{"formula": "P21/m MoTe2(001) on Pmn21 Cu2CdSiSe4(110)", "xc": "r2SCAN+rVV10", "minimum interfacial distance [Å]": 3.02, "interface dipole (ID) [eV]": -0.22}
{"formula": "MgTiO₃(011̄2) with a MoN(112̄0) overlayer", "xc": "r2SCAN+rVV10", "minimum interfacial distance [Å]": 1.93, "interface dipole (ID) [eV]": 0.94}
{"formula": "Sb₂Te₃(0001) with a ThTe(110) overlayer", "xc": "r2SCAN+rVV10", "minimum interfacial distance [Å]": 3.13, "interface dipole (ID) [eV]": -1.52}
{"formula": "HfSe₃(001) with a Ti₂AlC(0001) overlayer", "xc": "r2SCAN+rVV10", "minimum interfacial distance [Å]": 2.42, "interface dipole (ID) [eV]": 0.0405}
{"formula": "Fd-3m ZnGa2O4(100) on P63/mmc InGaO3(11-20), fit 2", "xc": "r2SCAN+rVV10", "minimum interfacial distance [Å]": 1.83, "interface dipole (ID) [eV]": 1.40}
{"formula": "rhombohedral MoS₂(0001) with a HfRu(110) overlayer", "xc": "r2SCAN+rVV10", "minimum interfacial distance [Å]": 2.30, "interface dipole (ID) [eV]": -0.49}
{"formula": "KErS₂(101̄4) with a FeCo(110) overlayer", "xc": "r2SCAN+rVV10", "minimum interfacial distance [Å]": 2.40, "interface dipole (ID) [eV]": 2.21}
{"formula": "AlGa₃N₄(010) [wurtzite (11-20)] with a LaRh₂(100) overlayer", "xc": "r2SCAN+rVV10", "minimum interfacial distance [Å]": 2.14, "interface dipole (ID) [eV]": -0.635}